DFT results

With r²SCAN, we obtain for monoclinic Zr₄N₃ (space group C2/m) a DOS at EF of 0.35 per eV per atom.
Calculations on YNi2Ga2 (space group P4/nmm) with r²SCAN yield an intraband plasma frequency of 4.65 eV, a √⟨v_F²⟩ of 4.65 ×10⁵ m/s, a ρλ of 11.2 ×10⁻¹⁶ Ω m², a lowest free-carrier plasma energy of 3.56 eV, a ħω_p (max) of 5.11 eV and a product of bulk resistivity and mean free path (ρ0λ) along the optimal axis of 9.17 ×10⁻¹⁶ Ω m².
With PBEsol+DMFT at 600 K, we obtain for KSr3RuO6 (space group R-3c) (double counting: following, bands: pbesol, kelvin: 600) a magnetic-ion contribution to the states at the poorer edge of the DMFT gap (0 if there is no gap or a wide band sets it) of 49 %.
Calculations on orthorhombic BiAsS₃ (space group Pnma) with r2SCAN shifted to the HSE06 gap + spin-orbit coupling yield a n(0) of 3.54, a high-frequency dielectric constant of 12.6, a n at 589 nm of 3.92, a long-wavelength Δn of 0.108, a birefringence at 589 nm of 0.137 and an optical absorption edge at 1 μm⁻¹ (direct transitions only) of 0.82 eV.
With r2SCAN+U, we obtain for rhombohedral U₄PuO₁₀ (space group R3̄m) an intraband plasma frequency of 1.09 eV, a √⟨v_F²⟩ of 1.92 ×10⁵ m/s, a ρλ of 82.4 ×10⁻¹⁶ Ω m², a lowest free-carrier plasma energy of 0.03 eV, a ħω_p (max) of 1.33 eV and a product of bulk resistivity and mean free path (ρ0λ) along the optimal axis of 55.0 ×10⁻¹⁶ Ω m².
Calculations on SrMg5Ag2 (space group Immm) with r²SCAN yield a real dielectric function ε1(633 nm) of -16 and an imaginary part of the dielectric function at 633 nm of 11.
Calculations on triclinic SrV₁₃O₁₈ (space group P1) with r2SCAN+U yield a calculated smallest direct gap of 0.61 eV.
With r²SCAN, we obtain for tetragonal Au₅Ga₄ (space group I4/m) a real dielectric function ε1(633 nm) of -12 and an imaginary part of the dielectric function at 633 nm of 21.
With r²SCAN, we obtain for AlB2-type NbB2 (space group P6/mmm) a zero-point volume expansion of 0.80 % of volume, a V(300 K) of 9.33 Å^3/atom, a density at room temperature of 6.79 g/cm3, a static bulk modulus B0 of 294 GPa, a bulk modulus at 0 K of 286 GPa and a bulk modulus at room temperature of 283 GPa. In experiments on it, the density is 6.97 g/cm³ (hexagonal).
With Meep, on r2SCAN+rVV10 with the gap of HSE06, we obtain for rhombohedral ordered Sn₀.₂₅Si₀.₇₅Te (space group R3m) a wire-grid PER at 248 nm of 20.9 dB and a wire-grid polarizer transmittance at 248 nm of 46 %.
Calculations on the L10-ordered MnGa (100) surface (terminated by half a layer of Mn over Ga) with r²SCAN yield a change in distance of the outermost Mn atoms from the slab midplane on relaxation of -0.13 Å.
Calculations on n-type carriers in monoclinic ZnSnSbP (space group Cc) with HSE06 + spin-orbit coupling yield a thermopower at 900 K for a doping level of 1e+18 cm⁻³ of -579 μV K⁻¹, a thermopower at 900 K for a doping level of 1e+19 cm⁻³ of -398 μV K⁻¹, a thermopower at 900 K for a doping level of 1e+20 cm⁻³ of -233 μV K⁻¹ and a thermopower at 900 K for a doping level of 1e+21 cm⁻³ of -112 μV K⁻¹.
Calculations on Ga on Ti's site in Ti2O(PO4)2 (space group P-1) (site 2i at 0.14 0.38 0.31) with HSE06 (remark: further charges may be stable) yield a (0/-1) thermodynamic transition level above the valence band edge of 1.29 eV and a (0/-1) thermodynamic transition level below the conduction band edge of 3.51 eV.
Calculations on hexagonal Ti₄GePN₂ (space group P6̄m2) with r²SCAN (remark: metallic, and in good metals electrons carry most of the heat) yield an electronic contribution to the thermal conductivity at room temperature (Wiedemann–Franz law) of 30 W/(m·K), a Pugh's ratio B/G of 1.67, a compressional wave velocity of 7.98 km/s, a transverse wave speed cT of 4.60 km/s, an average elastic wave velocity vm of 5.11 km/s, a Debye temp. of 656 K and a κ_min of 1.8 W/(m·K).
With HSE06, we obtain for tetragonal Ga₄NAs₂Sb (space group I4̄) a ΔEf of -0.2 eV per atom.
With BEEF-vdW, we obtain for tetragonal BaCaSbF (space group P4/nmm) (at the lattice parameters of BaCaAsF) a lowest ω_opt(Γ) (< 0 if imaginary) of 59.15 1/cm.